compound; symmetry; system; method; calculated band gap [eV]
orthorhombic carbon disulfide; Pbcn; at 1.5 GPa; HSE06+D3(BJ); 3.25
monoclinic C2H4AgN3S2; P21/c; -; HSE06; 3.73
orthorhombic Al2GaAs2P; Cmc21; -; HSE06; 2.19
Ba2UNpO6; P-1; -; HSE06; 2.00
tetragonal Mg3CdS4; I-42m; -; r2SCANh; 3.92
monoclinic lanthanum diarsenide(010) slab; P21/c; 13.7 Å film; HSE06; 0.00
cubic ScCu3Te4; P-43m; -; HSE06; 0.00
rhombohedral NpY3Na3Se8; R-3m; -; r2SCAN+rVV10; 1.48
tetragonal Au2HgO4; I41/a; -; DD-RSH-CAM with spin-orbit coupling; 2.55
K2Ni2HfSe4; P-1; -; HSE06; 0.76
tetragonal Sn2Nb2ZrHf(100) slab; I4mm; 6.0 Å film; PBEsol; 0.00
monoclinic Ag2Ca3Si4O14; C2/c; -; HSE06; 2.49